Computed values

Q: What does r2SCAN give for HfZr₃ in Imm2?
A: The mean atoms-in-molecules (AIM) charge on Hf is -0.53 e.

Task: estimate the r2SCAN result for Zr₅Al₂C₃ in R3̄m.
Answer: mean atoms-in-molecules (AIM) charge on Zr 1.67 e, mean atoms-in-molecules (AIM) charge on Al -0.95 e and mean atoms-in-molecules (AIM) charge on C -2.14 e